Calculated properties

[LDA] Mn3PbGe2 [P6/mmm]: unit-cell volume (6 atoms) = 91.43 Å³
[r2SCAN] Pd8Ga2P [C2/m]: conventional cell volume = 326.5 Å³, number of formula units Z = 2
[EAM (force field)] NiFeCu₂Zr₈ [P422]: unit cell volume (12 atoms) = 216.1 Å³
[PET-OMat-S (machine-learned potential)] L10 FePt: conventional cell volume = 28.59 Å³, number of atoms in the cell = 2